Calculated properties

Ba2ZrHfO6 [P4/mmm] by HSE03 -> computed widest gap near the Fermi level 4.475 eV, computed gap between filled and empty levels 4.475 eV
ordered CdS0.5Se0.5 [P3m1], V_Se^{×} defect, calculated in a cell of 36 atoms by HSE06 hybrid DFT -> computed widest gap near the Fermi level 2.400 eV, computed gap between filled and empty levels 2.400 eV
K2O6BrCl [R3m], I_Cl defect, 1/4 substitution by BLYP -> computed widest gap near the Fermi level 3.772 eV, computed gap between filled and empty levels 3.772 eV
ordered Mg0.125Zn0.875O [Pm], V_O^{×} defect (site 2 of 8), calculated in a cell of 32 atoms by HSE06@PBE -> computed widest gap near the Fermi level 2.424 eV, computed gap between filled and empty levels 2.424 eV
InS, P_S defect in a sheet, P doping level: 12.5% by DFT (PBEsol) (remark: doubtful) -> computed widest gap near the Fermi level 1.094 eV
LaAgHf2O6 [Pmn2_1], N_O defect (site 3 of 4), 1/24 substitution by DFT (PBE) -> computed widest gap near the Fermi level 2.009 eV, computed gap between filled and empty levels 0.437 eV
Zn3S2Se [P3m1], V_Se^{×} defect (site 2 of 2), calculated in a cell of 36 atoms by DFT-LDA -> computed widest gap near the Fermi level 1.355 eV, computed gap between filled and empty levels 1.355 eV
Cd2HgS2Se [P3m1], Hg_Se^{×} defect, (0001) biaxial strain ε = +1.6% (indexed on the ordered crystal's axes), 24 atoms per cell by r2SCAN meta-GGA -> computed widest gap near the Fermi level 1.110 eV
LuSc2F9 [Cmmm], Al_Sc defect, 1/4 substitution by DFT (PBE) -> computed widest gap near the Fermi level 6.323 eV, computed gap between filled and empty levels 6.323 eV